- Sr2RhCu2 (Immm): r2SCAN meta-GGA elastic stiffness C11 114 GPa, elastic stiffness C12 54.2 GPa, elastic stiffness C13 30.3 GPa, elastic stiffness C22 86.2 GPa, elastic stiffness C23 31.5 GPa, elastic stiffness C33 77.3 GPa